[DFT (r2SCAN)] Nb2RuAl3 (space group P63/mmc): cell volume V = 185.4 Å³, number of atoms in the cell = 12
[DFT (r2SCAN)] LiCoSi (space group Pnma): cell volume V = 130.2 Å³, number of formula units Z = 4
[DFT (r2SCAN)] Ga3Rh5O12 (space group R3): cell volume V (hexagonal axes) = 615.6 Å³, number of atoms in the cell = 60, volume per atom = 10.26 Å³
[DFT (r2SCAN)] Sc2Ni2In (space group P4/mbm): cell volume V (10 atoms) = 169.5 Å³